DFT results

With DFT (PBE), we obtain for rhombohedral intermetallic Ag3Au3Sn2 in No. 160 a unit cell volume (hexagonal axes, Z = 3) of 475.5 Å³.

Calculations on tetragonal rubidium iodide RbI2 in No. 139 with DFT (PBEsol) yield a unit cell volume of 571.7 Å³, a number of atoms in the cell of 12 and a volume per atom of 47.64 Å³.